Simulation summary

| formula | symmetry | functional | result |
|---|---|---|---|
| rhombohedral BaPtH6 | R-3m, no. 166 | DFT (r2SCAN) | volume of the unit cell (hexagonal axes) 291.1 Å³; number of atoms in the cell 24; volume per atom 12.13 Å³ |
| tetragonal Cs2SnCl4I2 | I4/mmm, no. 139 | hybrid DFT (HSE06) | unit-cell volume 689.5 Å³; number of formula units Z 2; volume per atom 38.30 Å³ |
| monoclinic Ba2Ca13Pt6In3 | C2/m, no. 12 | DFT (r2SCAN) | volume of the unit cell 2783 Å³; number of atoms in the cell 96 |
| tetragonal Pt5NiAs | P4/mmm, no. 123 | DFT-PBEsol | volume of the unit cell 106.4 Å³; number of atoms in the cell 7; volume per atom 15.20 Å³ |
| orthorhombic BaEr2CoO5 | Immm, no. 71 | PET-OMat-S (machine-learned potential) | conventional cell volume (18 atoms) 249.0 Å³ |
| Zr2Pd2InBi | I-42d | PET-OMAD-S (machine-learned potential) | unit cell volume 516.4 Å³; number of atoms in the cell 24 |
| Rb2MnSnO4 | I-4 | r²SCAN+U | volume of the unit cell (Z = 2) 297.8 Å³ |
| monoclinic AcInTe2 | P21/m, no. 11 | MACE-MPA-0+D3(BJ) (machine-learned potential) | cell volume 256.8 Å³; number of atoms in the cell 8; volume per atom 32.10 Å³ |
| Pd2Au | Cmcm | EAM (force field) | unit cell volume 185.5 Å³; number of formula units Z 4 |
| monoclinic CsLaP4O12 | P21, no. 4 | r²SCAN+rVV10 | cell volume (Z = 2) 583.2 Å³ |
| rhombohedral In2Al3As2Sb3 | R3m, no. 160 | r²SCAN+D4 | unit cell volume (hexagonal axes) 860.8 Å³; number of atoms in the cell 30 |
| La2IrPdP2O2 | P-4m2 | DFT (r2SCAN) | unit cell volume (Z = 1) 142.4 Å³; volume per atom 17.80 Å³ |